Calculated properties

r2SCAN predicts that Pt5NiCr2 in Pbam, orthorhombic has a unit cell volume (16 atoms) of 229.1 Å³.
r2SCAN+rVV10 gives InZnNS in Pmn2_1, orthorhombic a unit cell volume (8 atoms) of 137.6 Å³.